r²SCAN+rVV10 predicts that RbTlSnTe2 (No. 12) has an energy above hull (E_hull) of 83 meV atom⁻¹, a cohesive energy E_c of 2.88 eV atom⁻¹, a volumetric mass density of 5.59 g cm⁻³ and a SOC-corrected formation energy of -0.526 eV atom⁻¹.